[TPSS] Fe3Ta2Zr (space group P4/mmm, no. 123): net magnetic moment = 2.07 μB/formula unit